r2SCAN and r2SCAN+rVV10 gives CaAu2F12 [C2] (remark: signs depend on the cell's orientation) an ionic contribution to the Pockels coefficient r<sub>61</sub> of -0.59 pm/V, an ionic contribution to the Pockels coefficient r<sub>32</sub> of -0.57 pm/V, an ionic contribution to the Pockels coefficient r<sub>43</sub> of -0.39 pm/V, an ionic contribution to the Pockels coefficient r<sub>52</sub> of -0.33 pm/V, an ionic contribution to the Pockels coefficient r<sub>22</sub> of 0.17 pm/V and an ionic contribution to the Pockels coefficient r<sub>12</sub> of -0.17 pm/V.
DFT-HSE06 predicts that TmAgSn [P6<sub>3</sub>mc] has a Seebeck coefficient along a at zero doping and T = 300 K of -11 μV/K, a Seebeck coefficient along a at zero doping and T = 600 K of -22 μV/K, a Seebeck coefficient along a at zero doping and T = 900 K of -29 μV/K, a Seebeck coefficient S<sub>c</sub> of the undoped material at 300 K of -10 μV/K, a Seebeck coefficient S<sub>c</sub> of the undoped material at 600 K of -18 μV/K and a Seebeck coefficient S<sub>c</sub> of the undoped material at 900 K of -23 μV/K.
DFT-r2SCAN predicts that the (10-10) surface of w-aluminum nitride (terminated by AlN over AlN, from the bulk band edges) has a valence band maximum below the vacuum level of 6.18 eV. Measurements on AlN (P63mc) find a surface ionisation energy of 9.5 eV (air-exposed epitaxial film, unchanged after sputter and anneal, synchrotron ARUPS).
DFT-HSE06 predicts that a Cl interstitial defect in amorphous O<sub>62.5</sub>Al<sub>25</sub>Hf<sub>12.5</sub> (site-averaged) (remark: this method missed its lab check; a learned potential made the glass; only 2 of 6 sites gave a value) has a vertical defect level above E<sub>v</sub>, charge state 0 to +1 of -0.36 eV and a vertical (Franck–Condon) 0 → +1 transition level below the CBM of 6.00 eV.